DFT results

Within r²SCAN+rVV10, Rb2NaAcBr6 (space group P21/c) is found to have an average Bader volume of Rb of 29.4 Å³, an average Bader volume of Na of 9.5 Å³, an average Bader volume of Ac of 25.2 Å³ and an average Bader volume of Br of 44.8 Å³.
Within r²SCAN, IrMg<sub>2</sub>Sc (space group Cmcm) is found to have an average Bader volume of Sc of 13.2 Å³, an average Bader volume of Mg of 7.8 Å³ and an average Bader volume of Ir of 49.5 Å³.
CMo<sub>2</sub>Si<sub>2</sub>Y (space group P4/mmm) was studied in r²SCAN, where its average Bader volume of Y equals 15.0 Å³, its average Bader volume of Mo equals 15.1 Å³, its average Bader volume of Si equals 18.4 Å³ and its average Bader volume of C equals 11.2 Å³.
Within r²SCAN, Li2RaGeS4 (space group I-42m) is found to have an average Bader volume of Li of 4.2 Å³, an average Bader volume of Ra of 30.1 Å³, an average Bader volume of Ge of 12.6 Å³ and an average Bader volume of S of 34.4 Å³.
ClF<sub>2</sub>PbRb (space group Cmcm) was studied in r²SCAN, where its average Bader volume of Rb equals 24.9 Å³, its average Bader volume of Pb equals 24.3 Å³, its average Bader volume of Cl equals 35.6 Å³ and its average Bader volume of F equals 15.3 Å³.
Zr6Ir7Ga16 (space group Fm-3m) was studied in r²SCAN, where its average Bader volume of Zr equals 15.1 Å³, its average Bader volume of Ir equals 22.0 Å³ and its average Bader volume of Ga equals 14.0 Å³.
Within r²SCAN, Ba2InNbO6 (space group Fm-3m) is found to have an average Bader volume of Ba of 22.1 Å³, an average Bader volume of In of 11.1 Å³, an average Bader volume of Nb of 8.7 Å³ and an average Bader volume of O of 13.2 Å³.
BiCr<sub>2</sub>CuO<sub>8</sub> (space group I-4m2) was studied in r²SCAN+U, where its average Bader volume of Bi equals 15.6 Å³, its average Bader volume of Cu equals 11.7 Å³, its average Bader volume of Cr equals 7.1 Å³ and its average Bader volume of O equals 14.5 Å³.
Within r²SCAN, Ba2Mg4AgSn3 (space group P-4m2) is found to have an average Bader volume of Ba of 30.1 Å³, an average Bader volume of Mg of 8.6 Å³, an average Bader volume of Ag of 34.3 Å³ and an average Bader volume of Sn of 52.6 Å³.
Within r²SCAN, Sc2SbS (space group R-3m) is found to have an average Bader volume of Sc of 11.6 Å³, an average Bader volume of Sb of 35.3 Å³ and an average Bader volume of S of 26.7 Å³.
Within r²SCAN, Al<sub>3</sub>Pt<sub>2</sub>Y (space group P6/mmm) is found to have an average Bader volume of Y of 15.5 Å³, an average Bader volume of Pt of 31.9 Å³ and an average Bader volume of Al of 8.8 Å³.
CaMnO<sub>6</sub>Sr<sub>2</sub> (space group Pm) was studied in r²SCAN+U, where its average Bader volume of Sr equals 16.9 Å³, its average Bader volume of Ca equals 11.0 Å³, its average Bader volume of Mn equals 6.6 Å³ and its average Bader volume of O equals 13.8 Å³.
Ba<sub>5</sub>Br<sub>2</sub>O<sub>9</sub>Ru<sub>2</sub> (space group P6<sub>3</sub>/mmc) was studied in r²SCAN, where its average Bader volume of Ba equals 24.8 Å³, its average Bader volume of Ru equals 9.9 Å³, its average Bader volume of O equals 14.1 Å³ and its average Bader volume of Br equals 43.8 Å³.
Br<sub>6</sub>Cs<sub>2</sub>NaNi (space group P-3m1) was studied in r²SCAN+U+rVV10, where its average Bader volume of Cs equals 37.9 Å³, its average Bader volume of Na equals 8.6 Å³, its average Bader volume of Ni equals 10.9 Å³ and its average Bader volume of Br equals 36.3 Å³.
AsBa<sub>6</sub>Br<sub>3</sub>Te<sub>2</sub> (space group C2/m) was studied in r²SCAN+rVV10, where its average Bader volume of Ba equals 30.7 Å³, its average Bader volume of As equals 47.1 Å³, its average Bader volume of Te equals 53.2 Å³ and its average Bader volume of Br equals 41.7 Å³.
Within r²SCAN, CaRu<sub>3</sub>Ta<sub>2</sub> (space group P4/mmm) is found to have an average Bader volume of Ca of 12.9 Å³, an average Bader volume of Ta of 13.2 Å³ and an average Bader volume of Ru of 21.2 Å³.
argyrodite-type Ag<sub>7</sub>AsS<sub>6</sub> was studied in r²SCAN, where its average Bader volume of Ag equals 19.8 Å³, its average Bader volume of As equals 13.9 Å³ and its average Bader volume of S equals 23.0 Å³.
CaLaY2Te4 (space group P2/m) was studied in r²SCAN+rVV10, where its average Bader volume of Ca equals 14.7 Å³, its average Bader volume of La equals 24.4 Å³, its average Bader volume of Y equals 17.5 Å³ and its average Bader volume of Te equals 42.9 Å³.
Within r²SCAN+rVV10, C7H7ClN2O3 (space group C2/c) is found to have an average Bader volume of C of 9.6 Å³, an average Bader volume of H of 4.0 Å³, an average Bader volume of O of 17.8 Å³, an average Bader volume of N of 13.6 Å³ and an average Bader volume of Cl of 33.6 Å³.
Within r²SCAN, AuF<sub>5</sub>Pd (space group C2/c) is found to have an average Bader volume of Pd of 12.1 Å³, an average Bader volume of Au of 20.8 Å³ and an average Bader volume of F of 14.0 Å³.
CaIr<sub>2</sub>P (space group I4<sub>1</sub>/amd) was studied in r²SCAN, where its average Bader volume of Ca equals 12.2 Å³, its average Bader volume of Ir equals 21.4 Å³ and its average Bader volume of P equals 14.2 Å³.
Fe<sub>4</sub>Ga<sub>9</sub>Y<sub>11</sub> (space group Cmmm) was studied in r²SCAN, where its average Bader volume of Y equals 16.9 Å³, its average Bader volume of Fe equals 20.3 Å³ and its average Bader volume of Ga equals 27.3 Å³.
Within r²SCAN, C<sub>2</sub>CoLu (space group Amm2) is found to have an average Bader volume of Lu of 12.5 Å³, an average Bader volume of Co of 11.9 Å³ and an average Bader volume of C of 10.3 Å³.
Within r²SCAN, CoSnTcTi (space group F-43m) is found to have an average Bader volume of Ti of 9.7 Å³, an average Bader volume of Tc of 18.5 Å³, an average Bader volume of Co of 14.1 Å³ and an average Bader volume of Sn of 16.6 Å³.
SrRh2Al5 (space group Immm) was studied in r²SCAN, where its average Bader volume of Sr equals 19.1 Å³, its average Bader volume of Rh equals 36.2 Å³ and its average Bader volume of Al equals 11.5 Å³.
TlCr2V3S8 (space group Cm) was studied in r²SCAN, where its average Bader volume of Tl equals 27.9 Å³, its average Bader volume of Cr equals 9.6 Å³, its average Bader volume of V equals 9.5 Å³ and its average Bader volume of S equals 22.9 Å³.
Within r²SCAN, Al<sub>2</sub>Au<sub>3</sub>Pd<sub>3</sub> (space group P-62m) is found to have an average Bader volume of Pd of 18.2 Å³, an average Bader volume of Au of 19.4 Å³ and an average Bader volume of Al of 6.4 Å³.
Within r²SCAN, Ba2TiO3(TeO3) (space group R3) is found to have an average Bader volume of Ba of 23.1 Å³, an average Bader volume of Ti of 7.4 Å³, an average Bader volume of Te of 13.9 Å³ and an average Bader volume of O of 14.1 Å³.
Within r²SCAN+rVV10, I<sub>6</sub>PbTl<sub>4</sub> (space group Pbam) is found to have an average Bader volume of Tl of 31.1 Å³, an average Bader volume of Pb of 26.6 Å³ and an average Bader volume of I of 46.1 Å³.
Within r²SCAN+rVV10, PtSe<sub>4</sub>V (space group Cm) is found to have an average Bader volume of Pt of 17.3 Å³, an average Bader volume of V of 9.7 Å³ and an average Bader volume of Se of 25.6 Å³.
AlNi<sub>8</sub>Sc<sub>3</sub> (space group R3m) was studied in r²SCAN, where its average Bader volume of Sc equals 10.4 Å³, its average Bader volume of Ni equals 14.2 Å³ and its average Bader volume of Al equals 11.3 Å³.
Al<sub>2</sub>Br<sub>8</sub>KTl (space group R-3) was studied in r²SCAN+rVV10, where its average Bader volume of K equals 22.9 Å³, its average Bader volume of Tl equals 34.9 Å³, its average Bader volume of Al equals 5.3 Å³ and its average Bader volume of Br equals 41.1 Å³.